First-principles data

| crystal | symmetry | theory | total magnetic moment [μB/formula unit] |
|---|---|---|---|
| Ag3PS4 | Pmn21 | r²SCAN | 0.00 |
| RbPdF3 | Pm-3m, no. 221 | r²SCAN | 0.00 |
| MgZn(OH)4 | Pm, no. 6 | r2SCAN+D3 | 0.00 |
| tellurium dioxide | Pbcn, no. 60 | HSE06+D3 | 0.00 |